Formula & Space group & Functional & NN Pd–Al separation [Å] & NN Pt–Al separation [Å] & NN Zr–Pt separation [Å] \\
\hline
Zr3PdPt2Al3 & P-62m & r2SCAN & 2.57 & 2.70 & 2.82 \\